DFT results

Within DFT-r2SCAN, barium monoaluminate (P63/mcm) is found to have a total magnetization of 0.00 μB per formula unit.
Within MS-B86bl, Cs2LiMnH6 (P-3m1) (remark: other calculations of this phase find no net moment) is found to have a total magnetic moment of 2.0 μB per formula unit.
BaCuAuO4 (C2/c) was studied in DFT-HSE06, where its total spin moment per formula unit equals 0.00 μB.
Within DFT-PBEsol, NpIr2Ge2 (I4/mmm) (remark: other calculations of this phase find no net moment) is found to have a net moment per formula unit of 4.03 μB.
Within DFT-r2SCAN, TiVIrAl (F-43m) is found to have a total magnetic moment of 3.0 μB/formula unit.
VCu3Au12 (P4/mmm) was studied in DFT-r2SCAN, where its total magnetization equals 0.00 μB per formula unit.
lithium magnesium orthophosphate (R3) was studied in DFT-r2SCAN, where its net moment equals 0.00 μB/formula unit.
Within DFT-r2SCAN, Ni2RuZn (P4/mmm) is found to have a total spin moment of 0.00 μB/formula unit.
K2ZnSe2 (Ibam) was studied in r2SCAN+rVV10, where its net magnetic moment equals 0.00 μB per formula unit.
Within DFT-r2SCAN, Pt3Au2 (R-3m) is found to have a net moment per formula unit of 0.00 μB.
SrNF (C2/m) was studied in DFT-r2SCAN, where its net magnetic moment equals 0.00 μB per formula unit.
BaCr2SnS5 (I4/mmm) was studied in DFT-r2SCAN, where its total magnetic moment equals 0.00 μB per formula unit.
SrOs2O6 (C2/m) was studied in DFT-r2SCAN, where its total spin moment equals 0.00 μB per formula unit.
Cu3Sn4O12 (Im-3) was studied in r2SCAN+rVV10, where its net magnetisation per formula unit equals 1.00 Bohr magnetons.
Li2LuScO4 (I-4m2) was studied in PBE0, where its total magnetic moment equals 0.00 μB per formula unit.
ScTi8O6 (P2/c) was studied in DFT-r2SCAN, where its net moment equals 0.00 μB/formula unit.
LiCeCu2P2 (P-3m1) was studied in DFT-HSE06, where its net moment per formula unit equals 1.00 μB.
Within PBEsol+SOC, Fe7Pt2Co5 (P4/mmm) (remark: another spin order may be lower) is found to have a total spin moment per formula unit of 28.18 μB.
Within r2SCAN+U, Mn2F5 (Immm) is found to have a total magnetic moment of 0.00 μB per formula unit.
TlAuO3 (Pnma) was studied in DFT-r2SCAN, where its net moment equals 0.00 μB/formula unit.
Within DFT-PBE, Sc4Ni3Al4Si4 (I4/mmm) is found to have a net magnetisation per formula unit of 0.00 Bohr magnetons.
Rb2LaV2O7 (P-1) was studied in PBE+U (remark: another spin order may be lower), where its net moment equals 1.00 μB/formula unit.
Rb2Hf6C3O6 (P21/c) was studied in DFT-r2SCAN, where its net magnetisation per formula unit equals 0.00 Bohr magnetons.
Ti4SnC3 (P63/mmc) was studied in DFT-PBEsol, where its net magnetic moment equals 0.00 μB/formula unit.